First-principles data

* cubic CuAt (space group F-43m): r²SCAN+rVV10 unit cell volume (8 atoms) 237.7 Å³
* Co7Al (space group Fm-3m): HSE06 volume of the unit cell (Z = 4) 372.8 Å³
* cubic BAs: PBE unit cell volume 111.6 Å³, number of formula units Z 4, volume per atom 13.95 Å³
* cubic SiAs2: B3LYP unit-cell volume (Z = 4) 232.6 Å³
* trigonal GaIrSrO6 (space group P312): SevenNet-0 (machine-learned potential) unit cell volume (9 atoms) 126.4 Å³
* trigonal NbHfSi2C4 (space group P3m1): r2SCAN unit-cell volume (Z = 1) 101.4 Å³
* PbMg(TeO3)2 (space group P3m1): r2SCAN volume of the conventional unit cell 185.2 Å³, number of atoms in the cell 10, volume per atom 18.52 Å³
* Bi3TeSe6 (space group P21/m): r²SCAN+rVV10 unit cell volume 606.6 Å³, number of formula units Z 2, volume per atom 30.33 Å³
* monoclinic Y3CaLiGeS4 (space group Cm): HSEsol unit-cell volume (20 atoms) 435.6 Å³
* monoclinic AlCdGeAs3 (space group P21): r²SCAN+rVV10 cell volume 578.6 Å³, number of formula units Z 4
* trigonal Al2In2NSb3 (space group P3m1): HSE06 unit cell volume 215.5 Å³, number of formula units Z 1
* monoclinic Ca2SiSe4 (space group P21/m): MACE-MPA-0+D3(BJ) (machine-learned potential) conventional cell volume (14 atoms) 347.2 Å³
* tetragonal HfU3N4 (space group I4/mmm): r2SCAN volume of the conventional unit cell (Z = 2) 220.0 Å³, volume per atom 13.75 Å³
* Ba2LaTaO6 (space group R-3): PBEsol cell volume V (hexagonal axes, 30 atoms) 479.8 Å³
* monoclinic Cu4Pt5Sb (space group C2/m): r2SCAN unit cell volume (Z = 2) 287.2 Å³
* tetragonal PbMg2Ba (space group P4/mmm): LAK cell volume V (4 atoms) 136.4 Å³